Compound & Symmetry & Method & Remark & Result \\
\hline
SrCuMnGe$_2$ (strontium copper manganese germanide) & I-4m2 & PET-OMat-S (machine-learned potential) & - & cell volume (Z = 2) 194.5 Å³ \\
Cr3FeS4 & I-42m & GGA-PBEsol & doubtful & unit-cell volume 285.3 Å³; number of atoms in the cell 16; volume per atom 17.83 Å³ \\
Al$_4$Nb$_3$C$_6$ (aluminum niobium carbide) & R-3m & GGA-PBE & - & volume of the conventional unit cell (hexagonal axes, 39 atoms) 443.3 Å³; volume per atom 11.37 Å³ \\
Cd$_3$Zn$_3$SeTe$_5$ & P3m1 & HSE & - & cell volume V (12 atoms) 373.5 Å³; volume per atom 31.13 Å³ \\
B1 calcium monotelluride & - & GGA-PBEsol & - & unit cell volume (Z = 4) 249.9 Å³ \\
Rb$_2$AgNiF$_6$ (rubidium silver nickel fluoride) & Fm-3m & r²SCAN & - & unit-cell volume (40 atoms) 596.0 Å³; volume per atom 14.90 Å³ \\
Sr$_2$Bi$_2$Se$_5$ (strontium bismuth selenide) & P-3m1 & DFT-LDA & - & cell volume V (9 atoms) 252.9 Å³ \\
intermetallic ScRhGaAl$_4$ & P4/mmm & DFT-LDA & - & volume of the unit cell (7 atoms) 112.8 Å³ \\